formula, symmetry, theory, Bader volume averaged over Mn sites [Å³], Bader volume averaged over Si sites [Å³], Bader volume averaged over C sites [Å³]
Mn22SiC6, "Fm-3m, No. 225", DFT-r2SCAN, 10.6, 14.0, 9.6